Calculated properties

[r2SCAN+rVV10] tetragonal HgPoSn (P4/nmm): plasma frequency = 1.87 eV, rms Fermi velocity = 6.50 ×10⁵ m/s, resistivity times mean free path = 97.2 ×10⁻¹⁶ Ω m², lowest plasma frequency = 1.80 eV, highest plasma frequency = 2.01 eV, resistivity times mean free path along best axis = 89.9 ×10⁻¹⁶ Ω m²
[r²SCAN] tetragonal MgRh2Y (P4/mmm): plasma frequency = 5.23 eV, rms Fermi velocity = 7.19 ×10⁵ m/s, resistivity times mean free path = 13.8 ×10⁻¹⁶ Ω m², lowest plasma frequency = 4.88 eV, highest plasma frequency = 5.87 eV, resistivity times mean free path along best axis = 10.8 ×10⁻¹⁶ Ω m²
[r²SCAN] orthorhombic CoPd6V2 (Fmmm): plasma frequency = 4.40 eV, rms Fermi velocity = 3.91 ×10⁵ m/s, resistivity times mean free path = 11.5 ×10⁻¹⁶ Ω m², lowest plasma frequency = 3.73 eV, highest plasma frequency = 4.84 eV, resistivity times mean free path along best axis = 9.68 ×10⁻¹⁶ Ω m²
[r²SCAN] orthorhombic Au7Ca3Si4 (Imm2): plasma frequency = 3.88 eV, rms Fermi velocity = 5.72 ×10⁵ m/s, resistivity times mean free path = 21.8 ×10⁻¹⁶ Ω m², lowest plasma frequency = 2.90 eV, highest plasma frequency = 5.03 eV, resistivity times mean free path along best axis = 13.2 ×10⁻¹⁶ Ω m²
[r²SCAN] tetragonal CaGaPd2Si (P4/nmm): plasma frequency = 5.55 eV, rms Fermi velocity = 6.40 ×10⁵ m/s, resistivity times mean free path = 10.7 ×10⁻¹⁶ Ω m², lowest plasma frequency = 4.90 eV, highest plasma frequency = 5.85 eV, resistivity times mean free path along best axis = 9.18 ×10⁻¹⁶ Ω m²
[r2SCAN+rVV10] tetragonal Bi4Ti (P4/mcc): plasma frequency = 3.82 eV, rms Fermi velocity = 5.09 ×10⁵ m/s, resistivity times mean free path = 18.9 ×10⁻¹⁶ Ω m², lowest plasma frequency = 3.09 eV, highest plasma frequency = 4.95 eV, resistivity times mean free path along best axis = 12.5 ×10⁻¹⁶ Ω m²
[r²SCAN] orthorhombic LiPrSn2 (Cmcm): plasma frequency = 3.27 eV, rms Fermi velocity = 6.37 ×10⁵ m/s, resistivity times mean free path = 32.3 ×10⁻¹⁶ Ω m², lowest plasma frequency = 1.90 eV, highest plasma frequency = 3.84 eV, resistivity times mean free path along best axis = 25.3 ×10⁻¹⁶ Ω m²
[r²SCAN] orthorhombic HfNbTa14 (Cmmm): plasma frequency = 6.35 eV, rms Fermi velocity = 4.74 ×10⁵ m/s, resistivity times mean free path = 6.27 ×10⁻¹⁶ Ω m², lowest plasma frequency = 5.77 eV, highest plasma frequency = 7.31 eV, resistivity times mean free path along best axis = 4.76 ×10⁻¹⁶ Ω m²
[r²SCAN] tetragonal As4Ca2Ni3Pt (P-4m2): plasma frequency = 3.78 eV, rms Fermi velocity = 4.32 ×10⁵ m/s, resistivity times mean free path = 16.6 ×10⁻¹⁶ Ω m², lowest plasma frequency = 3.47 eV, highest plasma frequency = 3.92 eV, resistivity times mean free path along best axis = 15.1 ×10⁻¹⁶ Ω m²
[r²SCAN] tetragonal AsGe3Ir4Sr2 (P-4m2): plasma frequency = 3.55 eV, rms Fermi velocity = 4.66 ×10⁵ m/s, resistivity times mean free path = 19.6 ×10⁻¹⁶ Ω m², lowest plasma frequency = 1.73 eV, highest plasma frequency = 4.18 eV, resistivity times mean free path along best axis = 14.6 ×10⁻¹⁶ Ω m²
[r²SCAN] tetragonal Bi3Rh4SbSr2 (P-4m2): plasma frequency = 3.70 eV, rms Fermi velocity = 4.92 ×10⁵ m/s, resistivity times mean free path = 18.5 ×10⁻¹⁶ Ω m², lowest plasma frequency = 1.90 eV, highest plasma frequency = 4.33 eV, resistivity times mean free path along best axis = 13.4 ×10⁻¹⁶ Ω m²
[r²SCAN] orthorhombic B10CoLa2 (Pbam): plasma frequency = 2.93 eV, rms Fermi velocity = 4.06 ×10⁵ m/s, resistivity times mean free path = 24.5 ×10⁻¹⁶ Ω m², lowest plasma frequency = 2.57 eV, highest plasma frequency = 3.52 eV, resistivity times mean free path along best axis = 17.7 ×10⁻¹⁶ Ω m²
[r²SCAN] NaCl-type AmS: plasma frequency = 1.77 eV, rms Fermi velocity = 2.94 ×10⁵ m/s, resistivity times mean free path = 53.4 ×10⁻¹⁶ Ω m², spin polarisation of current = -4 %
[r²SCAN] tetragonal RhTa (P4/mmm): plasma frequency = 7.48 eV, rms Fermi velocity = 6.90 ×10⁵ m/s, resistivity times mean free path = 6.29 ×10⁻¹⁶ Ω m², lowest plasma frequency = 7.41 eV, highest plasma frequency = 7.60 eV, resistivity times mean free path along best axis = 6.21 ×10⁻¹⁶ Ω m²
[r²SCAN] trigonal In2Mg3Sc4 (P-3m1): plasma frequency = 2.25 eV, rms Fermi velocity = 3.12 ×10⁵ m/s, resistivity times mean free path = 31.3 ×10⁻¹⁶ Ω m², lowest plasma frequency = 2.18 eV, highest plasma frequency = 2.37 eV, resistivity times mean free path along best axis = 28.9 ×10⁻¹⁶ Ω m²
[r²SCAN] cubic AgAuCuMg (F-43m): plasma frequency = 8.56 eV, rms Fermi velocity = 12.6 ×10⁵ m/s, resistivity times mean free path = 8.52 ×10⁻¹⁶ Ω m²
[r²SCAN] orthorhombic OPbZr3 (Cmcm): plasma frequency = 3.00 eV, rms Fermi velocity = 2.99 ×10⁵ m/s, resistivity times mean free path = 17.8 ×10⁻¹⁶ Ω m², lowest plasma frequency = 2.25 eV, highest plasma frequency = 3.46 eV, resistivity times mean free path along best axis = 14.3 ×10⁻¹⁶ Ω m²
[r²SCAN] orthorhombic C2CoLu (Amm2): plasma frequency = 2.61 eV, rms Fermi velocity = 2.73 ×10⁵ m/s, resistivity times mean free path = 21.3 ×10⁻¹⁶ Ω m², lowest plasma frequency = 2.08 eV, highest plasma frequency = 3.24 eV, resistivity times mean free path along best axis = 13.7 ×10⁻¹⁶ Ω m²
[r²SCAN] PdCu2Au (Fm-3m): plasma frequency = 6.64 eV, rms Fermi velocity = 8.90 ×10⁵ m/s, resistivity times mean free path = 10.3 ×10⁻¹⁶ Ω m²
[r²SCAN] monoclinic Mo3Pu2Si4 (P21/c): plasma frequency = 1.76 eV, rms Fermi velocity = 1.58 ×10⁵ m/s, resistivity times mean free path = 29.3 ×10⁻¹⁶ Ω m², lowest plasma frequency = 1.52 eV, highest plasma frequency = 1.93 eV, resistivity times mean free path along best axis = 24.9 ×10⁻¹⁶ Ω m²
[r²SCAN] tetragonal Cu2SrZn4 (I4/mmm): plasma frequency = 5.31 eV, rms Fermi velocity = 7.68 ×10⁵ m/s, resistivity times mean free path = 14.0 ×10⁻¹⁶ Ω m², lowest plasma frequency = 5.22 eV, highest plasma frequency = 5.48 eV, resistivity times mean free path along best axis = 13.9 ×10⁻¹⁶ Ω m²
[r2SCAN+rVV10] NdScSb (I4/mmm): plasma frequency = 1.98 eV, rms Fermi velocity = 2.11 ×10⁵ m/s, resistivity times mean free path = 30.2 ×10⁻¹⁶ Ω m², lowest plasma frequency = 1.11 eV, highest plasma frequency = 2.29 eV, resistivity times mean free path along best axis = 23.3 ×10⁻¹⁶ Ω m²
[r²SCAN] monoclinic Au6Ga2Sb (C2/m): plasma frequency = 5.51 eV, rms Fermi velocity = 8.71 ×10⁵ m/s, resistivity times mean free path = 14.8 ×10⁻¹⁶ Ω m², lowest plasma frequency = 4.64 eV, highest plasma frequency = 6.45 eV, resistivity times mean free path along best axis = 11.7 ×10⁻¹⁶ Ω m²
[r²SCAN] tetragonal AlCu2PdSe4 (I-42m): plasma frequency = 2.99 eV, rms Fermi velocity = 3.64 ×10⁵ m/s, resistivity times mean free path = 22.0 ×10⁻¹⁶ Ω m², lowest plasma frequency = 2.86 eV, highest plasma frequency = 3.06 eV, resistivity times mean free path along best axis = 20.9 ×10⁻¹⁶ Ω m²